Computed values

We ran r2SCAN on Ce2Sc2Si2C (I4/mmm) and found that its volume of the unit cell is 310.1 Å³ and its number of atoms in the cell is 14.